- V3P (Pm-3n): PBEsol, quasi-harmonic to first order, at constant pressure, with the electrons' part, if any heat capacity at constant pressure at 300 K by PBEsol 89.6 J/(mol K)